DFT results

* HfHCl (R-3m): r2SCAN+rVV10 plasmonic FOM (−Re ε/Im ε) at 633 nm 0.00, reflectance at 633 nm 43 %, daylight transmittance at a film thickness of 10 nm 47 %, difference in reflectivity between polarization directions at a wavelength of 633 nm 30 points
* antiperovskite Sc3AlC (No. 221): r²SCAN plasmonic FOM (−Re ε/Im ε) at 633 nm 0.00, reflectance at 633 nm 40 %, daylight transmittance at a film thickness of 10 nm 25 %, difference in reflectivity between polarization directions at a wavelength of 633 nm 0 points, mean interband contribution to Im ε between 800 and 2500 nm 18.7, volume-normalized absorption cross-section of a small spherical particle in water, averaged over λ = 700–1350 nm 5.1 μm² per μm³
* cubic PdSnTe (No. 216): r²SCAN plasmonic FOM (−Re ε/Im ε) at 633 nm 0.09, reflectance at 633 nm 59 %, daylight transmittance at a film thickness of 10 nm 17 %, difference in reflectivity between polarization directions at a wavelength of 633 nm 0 points, mean interband contribution to Im ε between 800 and 2500 nm 50.6, volume-normalized absorption cross-section of a small spherical particle in water, averaged over λ = 700–1350 nm 4.4 μm² per μm³
* BiTaS2 (P63/mmc): r2SCAN+rVV10 plasmonic FOM (−Re ε/Im ε) at 633 nm 0.19, reflectance at 633 nm 47 %